Calculated properties

crystal, space group, theory, result
cubic perovskite CoTlF₃, -, r2SCAN+U, 1D u_rms(Tl) at 0 K 0.040 Å; 1D u_rms(Co) at 0 K 0.041 Å; 1D u_rms(F) at 0 K 0.068 Å
trigonal Sr₃SeS₂, P3̄m1, r2SCAN+rVV10, 1D u_rms(Sr) at 0 K 0.042 Å; 1D u_rms(Se) at 0 K 0.043 Å; 1D u_rms(S) at 0 K 0.054 Å
orthorhombic ZnCaBaAs₂, Cmc2₁, r2SCAN+rVV10, 1D u_rms(Ba) at 0 K 0.041 Å; 1D u_rms(Ca) at 0 K 0.051 Å; 1D u_rms(Zn) at 0 K 0.048 Å; 1D u_rms(As) at 0 K 0.043 Å
cubic WSnCu₆S₈, F4̄3m, r2SCAN, 1D u_rms(Cu) at 0 K 0.051 Å; 1D u_rms(Sn) at 0 K 0.038 Å; 1D u_rms(W) at 0 K 0.031 Å; 1D u_rms(S) at 0 K 0.050 Å
triclinic Ti₄CaO₈, P1̄, r2SCAN+U, 1D u_rms(Ca) at 0 K 0.051 Å; 1D u_rms(Ti) at 0 K 0.041 Å; 1D u_rms(O) at 0 K 0.054 Å
cubic Cs₂SeCl₆, Fm3̄m, r2SCAN+rVV10, 1D u_rms(Cs) at 0 K 0.050 Å; 1D u_rms(Se) at 0 K 0.045 Å; 1D u_rms(Cl) at 0 K 0.064 Å
cubic Al₅Y₃S₁₂, Ia3̄d, r2SCAN, 1D u_rms(Y) at 0 K 0.041 Å; 1D u_rms(Al) at 0 K 0.051 Å; 1D u_rms(S) at 0 K 0.050 Å
triclinic TaY₃O₇, P1̄, r2SCAN, 1D u_rms(Y) at 0 K 0.035 Å; 1D u_rms(Ta) at 0 K 0.027 Å; 1D u_rms(O) at 0 K 0.057 Å
C4H8Cl2CoO2, C2/c, r2SCAN+rVV10, 1D u_rms(Co) at 0 K 0.048 Å; 1D u_rms(H) at 0 K 0.134 Å; 1D u_rms(C) at 0 K 0.066 Å; 1D u_rms(O) at 0 K 0.064 Å; 1D u_rms(Cl) at 0 K 0.060 Å
monoclinic SnLi₂S₃, C2/c, r2SCAN, 1D u_rms(Li) at 0 K 0.109 Å; 1D u_rms(Sn) at 0 K 0.037 Å; 1D u_rms(S) at 0 K 0.053 Å
Cu2HgSnS4, Pmn21, r2SCAN, 1D u_rms(Cu) at 0 K 0.054 Å; 1D u_rms(Hg) at 0 K 0.044 Å; 1D u_rms(Sn) at 0 K 0.039 Å; 1D u_rms(S) at 0 K 0.052 Å
CuSeO4, P21/m, r2SCAN, 1D u_rms(Cu) at 0 K 0.044 Å; 1D u_rms(Se) at 0 K 0.036 Å; 1D u_rms(O) at 0 K 0.061 Å
monoclinic FeSrF₅, C2/c, r2SCAN+U, 1D u_rms(Sr) at 0 K 0.041 Å; 1D u_rms(Fe) at 0 K 0.041 Å; 1D u_rms(F) at 0 K 0.074 Å
rhombohedral Ba₂TeS, R3̄m, r2SCAN+rVV10, 1D u_rms(Ba) at 0 K 0.041 Å; 1D u_rms(Te) at 0 K 0.042 Å; 1D u_rms(S) at 0 K 0.059 Å
NaZn13-type Cu₁₃Ba, -, r2SCAN, 1D u_rms(Ba) at 0 K 0.037 Å; 1D u_rms(Cu) at 0 K 0.044 Å
rhombohedral Sn₃Te₄, R3̄m, r2SCAN+rVV10, 1D u_rms(Sn) at 0 K 0.045 Å; 1D u_rms(Te) at 0 K 0.043 Å
tetragonal Sn₂KCl₅, I4/mcm, r2SCAN+rVV10, 1D u_rms(K) at 0 K 0.072 Å; 1D u_rms(Sn) at 0 K 0.052 Å; 1D u_rms(Cl) at 0 K 0.066 Å
orthorhombic ZrPr₂S₅, Pnma, r2SCAN, 1D u_rms(Pr) at 0 K 0.035 Å; 1D u_rms(Zr) at 0 K 0.037 Å; 1D u_rms(S) at 0 K 0.050 Å
orthorhombic ScLa₃O₆, Cmc2₁, r2SCAN, 1D u_rms(La) at 0 K 0.033 Å; 1D u_rms(Sc) at 0 K 0.042 Å; 1D u_rms(O) at 0 K 0.061 Å
tetragonal Ba₄KSb₃O, I4/mcm, r2SCAN+rVV10, 1D u_rms(K) at 0 K 0.069 Å; 1D u_rms(Ba) at 0 K 0.042 Å; 1D u_rms(Sb) at 0 K 0.043 Å; 1D u_rms(O) at 0 K 0.066 Å
tetragonal InAsO₄, I4₁/amd, r2SCAN, 1D u_rms(In) at 0 K 0.033 Å; 1D u_rms(As) at 0 K 0.034 Å; 1D u_rms(O) at 0 K 0.060 Å
ussingite (Na₂AlSi₃O₉H), -, r2SCAN, 1D u_rms(Na) at 0 K 0.069 Å; 1D u_rms(Al) at 0 K 0.045 Å; 1D u_rms(H) at 0 K 0.121 Å; 1D u_rms(Si) at 0 K 0.043 Å; 1D u_rms(O) at 0 K 0.061 Å
CaPd2As2, I4/mmm, r2SCAN, 1D u_rms(Ca) at 0 K 0.056 Å; 1D u_rms(Pd) at 0 K 0.047 Å; 1D u_rms(As) at 0 K 0.043 Å
Rb3Mn2Cl7, I4/mmm, r2SCAN+U+rVV10, 1D u_rms(Rb) at 0 K 0.058 Å; 1D u_rms(Mn) at 0 K 0.049 Å; 1D u_rms(Cl) at 0 K 0.067 Å
monoclinic Ba₂SiO₂S₂, P2₁/m, r2SCAN, 1D u_rms(Ba) at 0 K 0.039 Å; 1D u_rms(Si) at 0 K 0.046 Å; 1D u_rms(O) at 0 K 0.064 Å; 1D u_rms(S) at 0 K 0.055 Å
tetragonal InPS₄, I4̄, r2SCAN, 1D u_rms(In) at 0 K 0.044 Å; 1D u_rms(P) at 0 K 0.049 Å; 1D u_rms(S) at 0 K 0.059 Å
KNaTiO3, C2/c, r2SCAN, 1D u_rms(K) at 0 K 0.063 Å; 1D u_rms(Na) at 0 K 0.060 Å; 1D u_rms(Ti) at 0 K 0.040 Å; 1D u_rms(O) at 0 K 0.062 Å
orthorhombic ZnSb, -, r2SCAN, 1D u_rms(Zn) at 0 K 0.052 Å; 1D u_rms(Sb) at 0 K 0.039 Å
cubic V₄GaS₈, -, r2SCAN, 1D u_rms(Ga) at 0 K 0.040 Å; 1D u_rms(V) at 0 K 0.043 Å; 1D u_rms(S) at 0 K 0.048 Å
rhombohedral Sr₆CdSnB₆O₁₈, R3̄, r2SCAN, 1D u_rms(Sr) at 0 K 0.041 Å; 1D u_rms(Cd) at 0 K 0.038 Å; 1D u_rms(Sn) at 0 K 0.031 Å; 1D u_rms(B) at 0 K 0.053 Å; 1D u_rms(O) at 0 K 0.059 Å
rhombohedral Hf₃InF₁₅, R3̄c, r2SCAN, 1D u_rms(In) at 0 K 0.033 Å; 1D u_rms(Hf) at 0 K 0.027 Å; 1D u_rms(F) at 0 K 0.061 Å
cubic ScY₃O₆, Ia3̄, r2SCAN, 1D u_rms(Y) at 0 K 0.034 Å; 1D u_rms(Sc) at 0 K 0.041 Å; 1D u_rms(O) at 0 K 0.054 Å